{"compound": "monoclinic Ru2CaSr3O9", "space_group": "P21/c", "system": "(010) face", "method": "r²SCAN", "surface energy per unit area [J/m^2]": 1.3}
{"compound": "cubic yttrium(III) fluoride", "space_group": "Pm-3m", "system": "(100) face", "method": "r2SCAN+rVV10", "surface energy per unit area [J/m^2]": 0.7}
{"compound": "cubic Hg4Pt", "space_group": "Im-3m", "system": "(110) face", "method": "r²SCAN", "surface energy per unit area [J/m^2]": 0.7}
{"compound": "orthorhombic ScSbS3", "space_group": "Pnma", "system": "(001) face", "method": "r²SCAN", "surface energy per unit area [J/m^2]": 0.1}
{"compound": "monoclinic FePSe", "space_group": "P21/c", "system": "(010) face, outermost layer PSe, subsurface Fe", "method": "r²SCAN", "surface energy per unit area [J/m^2]": 1.2}
{"compound": "monoclinic ordered CdSiSb0.5P1.5", "space_group": "C2", "system": "(001) face", "method": "r²SCAN", "surface energy per unit area [J/m^2]": 0.7}
{"compound": "trigonal SnCo3Ti2", "space_group": "P-3m1", "system": "(10-10) face", "method": "r²SCAN", "surface energy per unit area [J/m^2]": 2.4}
{"compound": "tetragonal vanadium(II) oxide", "space_group": "P4/nmm", "system": "(100) face, 12.6 Å slab", "method": "r2SCAN+D3(BJ)", "surface energy per unit area [J/m^2]": 1.1}
{"compound": "orthorhombic ReW2Ti", "space_group": "Immm", "system": "(110) face", "method": "r²SCAN", "surface energy per unit area [J/m^2]": 3.5}
{"compound": "rhombohedral BiLiSe2", "space_group": "R-3m", "system": "(10-17) face", "method": "r2SCAN+rVV10", "surface energy per unit area [J/m^2]": 0.5}
{"compound": "trigonal GaSiO3", "space_group": "P-31m", "system": "(11-20) face", "method": "r²SCAN", "surface energy per unit area [J/m^2]": 1.3}
{"compound": "orthorhombic ZrCu2CaO4", "space_group": "Pbcm", "system": "(010) face", "method": "r²SCAN", "surface energy per unit area [J/m^2]": 0.8}
{"compound": "orthorhombic ordered Sc0.5Al0.5N", "space_group": "Pna21", "system": "(320) face", "method": "r²SCAN", "surface energy per unit area [J/m^2]": 1.9}
{"compound": "Cr3Rh", "space_group": "Pm-3n", "system": "(111) surface, ending in half a plane of Cr over Rh", "method": "r²SCAN", "surface energy per unit area [J/m^2]": 2.2}
{"compound": "tetragonal Sn10Ir4La5", "space_group": "P4/mbm", "system": "(100) face, outermost layer a half-occupied layer of LaSn2, subsurface Ir, Sn, La, Sn, Sn, La, Sn, Ir, Ir, Sn, La, Sn, Sn, La, Sn, Ir, LaSn2 and Ir", "method": "r²SCAN", "surface energy per unit area [J/m^2]": 1.1}
{"compound": "orthorhombic AlAu2U", "space_group": "Pnma", "system": "(010) face, outermost layer a half-occupied layer of UAl, subsurface Au", "method": "r²SCAN", "surface energy per unit area [J/m^2]": 1.5}
{"compound": "tetragonal elemental sulfur", "space_group": "I41/acd", "system": "(310) face", "method": "r2SCAN+D4", "surface energy per unit area [J/m^2]": 0.1}
{"compound": "hexagonal Al4SiC4", "system": "(11-20) face, outermost layer Al4SiC4, subsurface Al4SiC4", "method": "r²SCAN", "surface energy per unit area [J/m^2]": 2.0}
{"compound": "pyrite-type ZnSe2", "space_group": "Pa-3", "system": "(100) surface, ending in Se over Zn", "method": "r²SCAN", "surface energy per unit area [J/m^2]": 0.2}
{"compound": "orthorhombic RhHfSi", "space_group": "Pnma", "system": "(210) face", "method": "r²SCAN", "surface energy per unit area [J/m^2]": 2.1}
{"compound": "MgIn2SnAs4", "space_group": "I-42m", "system": "(001) surface, ending in half a plane of In over 2 As", "method": "r2SCAN+rVV10", "surface energy per unit area [J/m^2]": 0.9}
{"compound": "monoclinic CdK2SbH", "space_group": "P21/m", "system": "(010) face, 4.8 Å slab", "method": "PET-OMAD-S (machine-learned potential)", "surface energy per unit area [J/m^2]": 0.3}
{"compound": "monoclinic Zr2Sc2N3", "space_group": "C2/m", "system": "(001) face, 10.9 Å slab", "method": "r²SCAN", "surface energy per unit area [J/m^2]": 2.1}
{"compound": "orthorhombic Ni4PtCo2", "space_group": "Imm2", "system": "(010) face, 3.5 Å slab", "method": "PET-OMat-S (machine-learned potential)", "surface energy per unit area [J/m^2]": 2.3}